In5Ga3 in Cmmm
functional: r2SCAN
product of resistivity and electron mean free path along the least favourable axis: 9.40 ×10⁻¹⁶ Ω m²

NbPdS2 in P63/mmc
functional: r2SCAN
product of resistivity and electron mean free path along the least favourable axis: 37.7 ×10⁻¹⁶ Ω m²

HfCo6Ga6 in Immm
functional: r2SCAN
product of resistivity and electron mean free path along the least favourable axis: 110 ×10⁻¹⁶ Ω m²

MgRhGa4 in Pmma
functional: r2SCAN
product of resistivity and electron mean free path along the least favourable axis: 28.3 ×10⁻¹⁶ Ω m²

Mg3Al4 in R-3m
functional: r2SCAN
product of resistivity and electron mean free path along the least favourable axis: 12.5 ×10⁻¹⁶ Ω m²

Y6IrIn2 in Amm2
functional: r2SCAN
product of resistivity and electron mean free path along the least favourable axis: 56.3 ×10⁻¹⁶ Ω m²
degree of spin polarization of the current: 3 %

LaRh2Al10 in Cmcm
functional: r2SCAN
product of resistivity and electron mean free path along the least favourable axis: 38.4 ×10⁻¹⁶ Ω m²

WCo3Ni4 in I4/mmm
functional: r2SCAN
product of resistivity and electron mean free path along the least favourable axis: 27.6 ×10⁻¹⁶ Ω m²
degree of spin polarization of the current: 14 %

NbRhP2 in Pnma
functional: r2SCAN
product of resistivity and electron mean free path along the least favourable axis: 28.7 ×10⁻¹⁶ Ω m²

TiVAl2 in P4/mmm
functional: r2SCAN
product of resistivity and electron mean free path along the least favourable axis: 17.5 ×10⁻¹⁶ Ω m²

AgZn5Al in C2/c
functional: r2SCAN
product of resistivity and electron mean free path along the least favourable axis: 15.4 ×10⁻¹⁶ Ω m²

DyGa2 in P6/mmm
functional: r2SCAN
product of resistivity and electron mean free path along the least favourable axis: 18.2 ×10⁻¹⁶ Ω m²

Pd8Bi2Sb in Immm
functional: r2SCAN
product of resistivity and electron mean free path along the least favourable axis: 21.2 ×10⁻¹⁶ Ω m²

CeCuAsH in P-3m1
functional: r2SCAN
product of resistivity and electron mean free path along the least favourable axis: 351 ×10⁻¹⁶ Ω m²
degree of spin polarization of the current: 59 %

Mg2Cu3In in P63/mmc
functional: r2SCAN
product of resistivity and electron mean free path along the least favourable axis: 18.0 ×10⁻¹⁶ Ω m²

Ba6BiS2I3 in C2/m
functional: r²SCAN+rVV10
product of resistivity and electron mean free path along the least favourable axis: 42.2 ×10⁻¹⁶ Ω m²